Simulation summary

[r²SCAN] TiSrBaS₄ (P2₁/m): calculated smallest direct gap = 2.547 eV